[r²SCAN] Tl2PtS2 in Pbam: hole mass along the b-axis = 0.28 m₀, m*h,∥c = 0.76 m₀, a-axis hole effective mass = 1.3 m₀
[r²SCAN] TiCuSiP in P4/nmm: ρ × λ (worst axis) = 40.9 ×10⁻¹⁶ Ω m²
[r2SCAN+U] Ba3MnTi2O9 in P-3m1: in-plane (ab) hole effective mass = 2.1 m₀, m*h,∥c = 2.2 m₀
[r²SCAN] tetragonal La2Ni3ZnSn4 intermetallic in P-4m2: ⟨ε2^inter⟩ (800–2500 nm) = 24